DFT results

With GGA-PBEsol, we obtain for P substituting for Te in Hg2STe (P-4m2) (1 in 8) an energy of substitution of 0.83 eV.

Calculations on Pd(Ag) (14-fold site) in LaAg8Cu4 (C2/m, monoclinic) (1 of 16 replaced) with vdW-DF-C09 (remark: doubtful: it includes the strain energy of another functional's geometry) yield an energy of substitution of -0.58 eV.